Computed values

crystal; symmetry; method; remark; magnetic moment [μB/formula unit]
monoclinic Mg3Al2N4; C2/c, No. 15; r²SCANh; -; 0.00
CePd2Al8; C2/m; DFT (PBEsol); other calculations of this phase find no net moment; 0.52
rhombohedral ZnGeF6; R-3, No. 148; HSE06 hybrid DFT; -; 0.00
TlPbFe2I8; P1; r²SCAN+U+rVV10; -; 0.00
clinopyroxene SrMnGe2O6; -; HSE06 hybrid DFT; -; 0.00
tetragonal BaScMg2; P4/mmm, No. 123; r2SCAN meta-GGA; -; 0.33
triclinic Nb4MoO13; P1, No. 1; r2SCAN meta-GGA; -; 0.00
ZrCoNiSi2; I-4m2; OFR2; other calculations of this phase find no net moment; 0.96
orthorhombic Cs3AuPb2Ge2; Pmmn, No. 59; r²SCAN+rVV10; -; 0.00
cubic Mn6NiAl; Pm-3, No. 200; LDA+SOC; another spin order may be lower; 14.34
Fe2PdPt3Ni2; Pmmm; DFT (PBEsol); -; 9.36
triclinic FeGeSi30; P1, No. 1; r²SCAN+rVV10; -; 0.00
rhombohedral Y2Fe3Os; R-3m, No. 166; r2SCAN meta-GGA; the magnetic order is undecided; 0.00
hexagonal La2Si3O9; P63/m, No. 176; r2SCAN meta-GGA; -; 0.00
tetragonal CaTi4Rh5; P4/mmm, No. 123; r2SCAN meta-GGA; -; 0.00
cubic Ba2FeTaO6; Fm-3m, No. 225; rev-vdW-DF2; not the ground state; 4.98
tetragonal LiLaVO4; P4/nmm, No. 129; PBE+U; -; 0.00
rhombohedral Cs3PtI; R3c, No. 161; r²SCAN+rVV10; -; 0.00
trigonal Y2GeI2; P-3m1, No. 164; r²SCAN+rVV10; -; 0.00
cubic Mn6PtPd; Fm-3m, No. 225; AM05; another spin order may be lower; 2.30
KLi2NpI6; R3; r²SCAN+rVV10; -; 4.0
monoclinic NiRhSe4; P2/m, No. 10; r²SCAN+rVV10; -; 0.00
hexagonal Ru3Co; P-6m2, No. 187; DFT (PBE); -; 1.28
monoclinic Na4MgWO6; C2/c, No. 15; r²SCAN+rVV10; -; 0.00
ZnV2O4; I41/a; r²SCAN+U; -; 0.00
orthorhombic TcIrSi3; Pbcn, No. 60; r2SCAN meta-GGA; -; 0.00
Bi2MnFeO6; R3; RPBE; doubtful: the run may have ended in a false, metastable or unconverged electronic or spin state; 0.47
EuZn2P2; P-3m1; LAK; -; 7.0
tetragonal CoMnSe2; P-4m2, No. 115; r2SCAN meta-GGA; -; 0.00
cubic Cu3RhN; Pm-3m, No. 221; DFT (PBE); -; 0.41
orthorhombic Li2IrPtCdAl3; Pmm2, No. 25; r²SCAN+rVV10; -; 0.00
TiAl3-type VPt3; -; DFT-LDA; -; 0.31